First-principles data

## Ir2In2B (Immm, #71)
r²SCAN+SOC results
unit-cell volume (Z = 2): 159.3 Å³